First-principles data

| Compound | Space group | System | Theory | Remark | Result |
|---|---|---|---|---|---|
| As1 Ga2 Ti6 | P$\bar{6}$2m | - | r²SCAN | - | absorption of a small sphere in water (400 to 700 nm) 14 μm²/μm³; absorption of a small sphere in water (700 to 1350 nm) 5.0 μm²/μm³ |
| Cs2 F4 Hg1 | I4/mmm | - | r²SCAN | - | energy above hull 0.0 meV/atom; cohesive energy 3.17 eV/atom; density 5.75 g/cm³; formation energy with spin-orbit coupling -2.402 eV/atom |
| hexagonal HoInO$_3$ | - | - | r2SCAN+rVV10 | - | volume 14 Å³/atom |
| Ba2 F1 O3 Sc1 | P4/nmm | -2.4% uniaxial strain along [001], other dimensions held | GGA-PBEsol | without LO-TO splitting | highest zone-center phonon frequency 607 cm-1 |
| Ge1 Ni2 Sc1 | Cmcm | - | r²SCAN | - | plasma frequency 3.61 eV; rms Fermi velocity 4.01 ×10⁵ m/s; resistivity times mean free path 16.7 ×10⁻¹⁶ Ω m²; lowest plasma frequency 2.40 eV; highest plasma frequency 4.99 eV; resistivity times mean free path along best axis 9.64 ×10⁻¹⁶ Ω m² |
| Au4 Ba2 In3 Zn1 | P$\bar{4}$m2 | - | r²SCAN | - | density 9.54 g/cm³ |
| film of PrMg(110) [Pm$\bar{3}$m] on AlP(110) [F$\bar{4}$3m] | - | - | r2SCAN+rVV10 | this method failed a lab check: work of separation | work of separation 2.18 J/m² |
| N2 Ti3 Zn1(10$\bar{1}$0) | P6$_3$/mmc | top layer 0.5 Zn (out of ZnTi), then Ti (out of TiN), N (out of TiN), Zn$_{0.5}$Ti (out of ZnTi) and TiN | r²SCAN | - | tensile surface stress averaged over directions 1.3 N/m |
| CuGaS$_2$(110) [I$\bar{4}$2d]/Si$_3$Ge(112) [P$\bar{4}$m2] [diamond structure (110)] stack | - | - | r2SCAN+rVV10 with dielectric-dependent hybrid r2SCAN band edges | not checked against measurements | valence offset (film less substrate) -0.89 eV; conduction offset (film less substrate) 0.60 eV |
| Ag1 Al1 Au1 Sc1 | F$\bar{4}$3m | - | r²SCAN | - | electrons per atom (filled shells, Al 3p) 2.8; band centre from the Fermi level (filled shells, Al 3p) -3.19 eV |
| B1 Li1 S4 Si1 | I$\bar{4}$ | - | r²SCAN | - | energy above hull 18 meV/atom; cohesive energy 4.31 eV/atom; density 2.25 g/cm³ |
| Hf3Pt4Bi4 | I-42m | - | r2SCAN + spin-orbit coupling | - | valence spin splitting 23 meV; valence spin splitting coefficient α 0.64 eV Å; conduction spin splitting 30 meV; conduction spin splitting coefficient α 0.77 eV Å |
| brown phase BaNd$_2$CuO$_5$ | - | - | r²SCAN | - | formation energy -2.9 eV/atom |
| Co6 Ni2 Pt1 Ti3 | C2/m | - | MACE-MPA-0 (machine-learned potential) | - | transverse speed of sound in a polycrystal 3.513 km/s; elastic Debye temperature 505.9 K |
| Ca3Ni | Cmcm | - | r2SCAN+rVV10 | metallic, and in good metals electrons carry most of the heat | bulk over shear modulus 1.95; longitudinal sound speed 4.21 km/s; transverse sound speed 2.32 km/s; mean sound speed 2.59 km/s; Debye temperature 248 K; minimum lattice thermal conductivity 0.51 W/(m K) |
| Ag5 Ca6 Ir1 | Cmmm | - | r²SCAN | - | resistivity times mean free path along worst axis 15.3 ×10⁻¹⁶ Ω m² |
| As in place of Si at the interface of TiSi(111) on Si(001) | - | 1.12×10¹⁴ per cm² | r²SCAN | an idealized interface; this method failed its lab check | segregation energy (from the interior of Si) -0.90 eV; segregation energy (from the interior of TiSi) -0.63 eV; partition energy (inside TiSi less inside Si) -0.27 eV; shift of the electron barrier (doped less clean) -0.01 eV |
| Ge1 La5 Ni2 | I4/mcm | - | r²SCAN | - | elastic constant (C11) 72.7 GPa; elastic constant (C12) 47.9 GPa; elastic constant (C13) 37.8 GPa; elastic constant (C33) 74.1 GPa; elastic constant (C44) 8.7 GPa; elastic constant (C66) 17.7 GPa |
| Zr4Co3Ge | Pm | - | r²SCAN | - | mean field temperature 252 K |
| Hg1 Mg3 Te4 | P$\bar{4}$3m | Ni$_\text{Mg}$ defect | r2SCAN+rVV10 with HSE06 band edges | - | transition level above valence band (+1/0) 0.27 eV; transition level below conduction band (+1/0) 1.71 eV; transition level above valence band (0/-1) 1.55 eV; transition level below conduction band (0/-1) 0.43 eV |
| As2 Cd1 Ge1 K1 | P$\bar{1}$ | start: r²SCAN | GW (G0W0 from r2SCAN) | - | computed band gap 1.5 eV |
| TaSi3CGe3 | P3m1 | - | r²SCAN | - | formation energy 0.2 eV/atom |
| C7H3AgN2O6 | P21/c | - | r2SCAN+rVV10 | - | distance to the next valence band 0.00 eV |
| Ba2 Cu1 Ga1 S4 | P2$_1$/m | - | r²SCAN | - | formation energy -1.6 eV/atom |
| N2 Sc1 Y1(10$\bar{1}$7) | R$\bar{3}$m | top layer half a plane of Y, then N | r²SCAN | - | tensile surface stress averaged over directions 1.3 N/m |
| Ba4 Ge1 S8 Si1 | Pmc2$_1$ | - | HSE | - | computed least direct gap 3.57 eV; computed band gap with spin-orbit coupling 3.56 eV |
| Au8 Ga1 K4 | C2/m | - | r²SCAN | - | mean Bader charge (K) 0.78 e; mean Bader charge (Au) -0.46 e; mean Bader charge (Ga) 0.58 e |
| O8 Sn1 Ti1 Zr2 | P2 | valence-band holes | HSE06 + spin-orbit coupling | - | Seebeck coefficient at 300 K (doping 1e+18 per cm³) 696 μV/K; Seebeck coefficient at 300 K (doping 1e+19 per cm³) 498 μV/K; Seebeck coefficient at 300 K (doping 1e+20 per cm³) 309 μV/K; Seebeck coefficient at 300 K (doping 1e+21 per cm³) 149 μV/K |
| stannite Cu$_2$CdSnSe$_4$ | I$\bar{4}$2m | Sn$_\text{Cu}$ defect | r2SCAN with HSE06 band edges | further charges may be stable | emission width at 300 K (hole capture at charge +1) 0.20 eV |
| Fe4 Ir5 V4 | I4/m | - | r²SCAN | - | states at Fermi level with spin-orbit coupling 0.79 per eV per atom; cohesive energy with spin-orbit coupling 5.61 eV/atom |
| Be1 Rb2 Te2 | Ibam | - | r2SCAN+rVV10 | - | electron density of states mass 1.1 m_e; effective density of conduction states at 300 K 2.9e+19 per cm³; distance to the next conduction band 0.33 eV; hole mass 1.5 m_e; hole density of states mass 1.9 m_e; effective density of valence states at 300 K 6.5e+19 per cm³ |
| Ac1 Bi2 K1 Li2(11$\bar{2}$0) | P$\bar{3}$m1 | 9.8 Å film | HSE | - | surface ionization energy 3.6 eV |